DFT results

trigonal MnTiTe4 (space group No. 164); r2SCAN+rVV10; E_above_hull 13 meV per atom; cohesive energy of the solid 3.67 eV atom⁻¹; electronic density of states at the Fermi level N(EF) 0.52 per eV per atom; unenhanced Sommerfeld coefficient γ 7.38 mJ/(mol K²); ρ 6.26 g/cm³; formation energy with SOC -0.607 eV atom⁻¹
ZrNbGa6 (space group P4/mmm); DFT (r2SCAN); E_above_hull 4 meV per atom; cohesive energy of the solid 4.07 eV atom⁻¹; electronic density of states at the Fermi level N(EF) 0.17 per eV per atom; unenhanced Sommerfeld coefficient γ 3.12 mJ/(mol K²); ρ 7.63 g/cm³
orthorhombic YRhGe2 (space group No. 71); DFT (r2SCAN); E_above_hull 0.0 meV per atom; cohesive energy of the solid 5.23 eV atom⁻¹; electronic density of states at the Fermi level N(EF) 0.25 per eV per atom; unenhanced Sommerfeld coefficient γ 2.36 mJ/(mol K²); ρ 7.44 g/cm³
tetragonal Y2ScZr (space group No. 99); DFT (r2SCAN); E_above_hull 124 meV per atom; cohesive energy of the solid 4.37 eV atom⁻¹; electronic density of states at the Fermi level N(EF) 1.30 per eV per atom; unenhanced Sommerfeld coefficient γ 12.24 mJ/(mol K²); ρ 4.60 g/cm³
hexagonal Mg4IrPtSi2 (space group No. 187); DFT (r2SCAN); E_above_hull 0.0 meV per atom; cohesive energy of the solid 4.29 eV atom⁻¹; electronic density of states at the Fermi level N(EF) 0.16 per eV per atom; unenhanced Sommerfeld coefficient γ 2.96 mJ/(mol K²); ρ 6.71 g/cm³; formation energy with SOC -0.664 eV atom⁻¹
orthorhombic Fe6GeB2 (space group No. 71); DFT (r2SCAN); E_above_hull 90 meV per atom; cohesive energy of the solid 5.01 eV atom⁻¹; electronic density of states at the Fermi level N(EF) 0.56 per eV per atom; unenhanced Sommerfeld coefficient γ 11.79 mJ/(mol K²); ρ 7.63 g/cm³
orthorhombic Ca2Zn3Ge (space group No. 26); DFT (r2SCAN); E_above_hull 15 meV per atom; cohesive energy of the solid 2.53 eV atom⁻¹; electronic density of states at the Fermi level N(EF) 0.32 per eV per atom; unenhanced Sommerfeld coefficient γ 4.50 mJ/(mol K²); ρ 4.72 g/cm³
tetragonal Sr2CuZn3Ge4 (space group No. 115); DFT (r2SCAN); E_above_hull 28 meV per atom; cohesive energy of the solid 3.14 eV atom⁻¹; electronic density of states at the Fermi level N(EF) 0.27 per eV per atom; unenhanced Sommerfeld coefficient γ 6.3 mJ/(mol K²); ρ 6.11 g/cm³
tetragonal Mg3NiAg2 (space group No. 123); DFT (r2SCAN); E_above_hull 34 meV per atom; cohesive energy of the solid 2.74 eV atom⁻¹; electronic density of states at the Fermi level N(EF) 0.38 per eV per atom; unenhanced Sommerfeld coefficient γ 5.34 mJ/(mol K²); ρ 5.79 g/cm³
VNi14Ge (space group P4/mmm); DFT (r2SCAN); E_above_hull 37 meV per atom; cohesive energy of the solid 4.69 eV atom⁻¹; electronic density of states at the Fermi level N(EF) 1.18 per eV per atom; unenhanced Sommerfeld coefficient γ 44.5 mJ/(mol K²); ρ 9.12 g/cm³
tetragonal Fe4Pd15Zn (space group No. 123); DFT (r2SCAN); E_above_hull 14 meV per atom; cohesive energy of the solid 4.27 eV atom⁻¹; electronic density of states at the Fermi level N(EF) 0.61 per eV per atom; unenhanced Sommerfeld coefficient γ 28.8 mJ/(mol K²); ρ 10.87 g/cm³
orthorhombic Y2Au5Zn3 (space group No. 36); DFT (r2SCAN); E_above_hull 40 meV per atom; cohesive energy of the solid 3.58 eV atom⁻¹; electronic density of states at the Fermi level N(EF) 0.42 per eV per atom; unenhanced Sommerfeld coefficient γ 10.0 mJ/(mol K²); ρ 11.87 g/cm³; formation energy with SOC -0.616 eV atom⁻¹